When Sn<sub>4</sub>Pt<sub>2</sub>Ba<sub>3</sub> [C2/m, monoclinic] is calculated with DFT-r2SCAN, the unit-cell volume is 556.6 Å³ and the number of atoms in the cell is 18.
When V<sub>3</sub>N [P6<sub>3</sub>22, hexagonal] is calculated with DFT-PBEsol, the unit-cell volume is 89.25 Å³, the number of formula units Z is 2 and the volume per atom is 11.16 Å³.